Computed values

Task: estimate the r2SCAN+rVV10 result for Ca3O5Zr (I4/mcm).
Answer: volume of the unit cell 499.3 Å³, number of atoms in the cell 36 and volume per atom 13.87 Å³

Task: estimate the r²SCAN result for MnNi5Ge3 (P63/mcm).
Answer: unit cell volume (18 atoms) 215.8 Å³ and volume per atom 11.99 Å³

Q: What does r²SCAN give for CaCu5-type Ni5Y?
A: The conventional cell volume is 79.44 Å³, the number of formula units Z is 1 and the volume per atom is 13.24 Å³.

Q: What does LDA give for Al5GaSn (P4/mmm)?
A: The unit cell volume is 128.7 Å³, the number of atoms in the cell is 7 and the volume per atom is 18.39 Å³.

Q: What does r²SCAN give for AlCOSc (P63mc)?
A: The unit cell volume is 92.80 Å³, the number of atoms in the cell is 8 and the volume per atom is 11.60 Å³.

Q: What does SG4 give for Ag8In3Sb (R3m)?
A: The unit cell volume (hexagonal axes) is 699.9 Å³ and the number of atoms in the cell is 36.

Task: estimate the r²SCAN result for ZB AsGa.
Answer: unit-cell volume 183.2 Å³ and number of atoms in the cell 8

Task: estimate the r²SCAN result for Si8TaTi3 (Cm).
Answer: volume of the conventional unit cell 343.3 Å³, number of formula units Z 2 and volume per atom 14.30 Å³

Task: estimate the rev-vdW-DF2 result for I2SSr2 (P-3m1).
Answer: unit cell volume 183.5 Å³, number of atoms in the cell 5 and volume per atom 36.71 Å³

Q: What does r²SCAN give for C2N2Nb3Zr (P4/mmm)?
A: The volume of the unit cell (Z = 1) is 90.81 Å³ and the volume per atom is 11.35 Å³.

Q: What does r²SCAN give for As4NiPt (P21/c)?
A: The cell volume (12 atoms) is 204.3 Å³.

Q: What does r2SCAN+rVV10 give for La2ScSi2 (P4/mbm)?
A: The conventional cell volume is 253.5 Å³ and the number of formula units Z is 2.

Q: What does MACE-MPA-0+D3(BJ) (machine-learned potential) give for Ba3O6Sr2Zn (C2)?
A: The conventional cell volume (Z = 2) is 441.0 Å³.

Task: estimate the GGA-PBEsol result for Heusler Pd2ScSn (Fm-3m).
Answer: volume of the conventional unit cell 273.7 Å³ and number of atoms in the cell 16

Task: estimate the HSE result for O6TiWZn (P3).
Answer: unit cell volume 99.45 Å³ and number of formula units Z 1

Task: estimate the SevenNet-0 (machine-learned potential) result for GeO8SiSn2 (Pmma).
Answer: unit cell volume 256.5 Å³, number of formula units Z 2 and volume per atom 10.69 Å³

Task: estimate the r²SCAN result for LaMg3Zr2 (P4/mmm).
Answer: cell volume 147.2 Å³ and number of formula units Z 1

Task: estimate the r²SCAN result for Mg2S3TeZn2 (R3m).
Answer: unit cell volume (hexagonal axes) 560.6 Å³ and number of formula units Z 3

Task: estimate the GGA-PBE result for B1 FNa.
Answer: cell volume V 103.6 Å³ and number of atoms in the cell 8

Q: What does PET-OMAD-S (machine-learned potential) give for GePtTi (P63/mmc)?
A: The volume of the conventional unit cell (6 atoms) is 90.16 Å³.

Q: What does LDA give for BaFMgP (P4/nmm)?
A: The conventional cell volume is 167.2 Å³ and the number of formula units Z is 2.

Q: What does MACE-MPA-0 (machine-learned potential) give for PbPt4Sn3Ti4 (P-43m)?
A: The unit cell volume is 244.8 Å³ and the number of atoms in the cell is 12.

Task: estimate the TPSS result for LiNaS (P42/mmc).
Answer: volume of the conventional unit cell 120.1 Å³, number of formula units Z 2 and volume per atom 20.01 Å³

Q: What does GGA-PBE give for orthorhombic MgN2Si (Pna21)?
A: The unit-cell volume (16 atoms) is 173.3 Å³ and the volume per atom is 10.83 Å³.

Q: What does r²SCAN give for Mg8O9V (P-31m)?
A: The unit cell volume is 336.6 Å³ and the number of atoms in the cell is 36.

Task: estimate the r²SCAN result for La7Ir2Sn2 (Imm2).
Answer: cell volume (Z = 2) 686.2 Å³

Q: What does HSE give for half-Heusler PtSbY?
A: The volume of the conventional unit cell (12 atoms) is 282.8 Å³.

Q: What does r²SCAN give for In3W5O15 (P4/mbm)?
A: The unit cell volume is 598.0 Å³, the number of atoms in the cell is 46 and the volume per atom is 13.00 Å³.

Q: What does MACE-MPA-0 (machine-learned potential) give for Bi2O2S (I4/mmm)?
A: The cell volume is 178.9 Å³, the number of formula units Z is 2 and the volume per atom is 17.89 Å³.

Q: What does r2SCAN+rVV10 give for BaScSn (P4/nmm)?
A: The cell volume (Z = 2) is 203.2 Å³.

Task: estimate the r2SCAN+U result for HgHfF6 (R-3).
Answer: unit cell volume (hexagonal axes) 390.2 Å³ and number of atoms in the cell 24

Q: What does r2SCAN+U give for Ni3MnFeGaO8 (R3m)?
A: The conventional cell volume (hexagonal axes) is 425.0 Å³ and the number of formula units Z is 3.